First-principles data

Task: estimate the r2SCAN+rVV10 result for ordered AgTe0.5S0.5 (space group P1, #1).
Answer: nearest neighbours (Ag–S) 2.42 Å and nearest neighbours (Te–S) 2.47 Å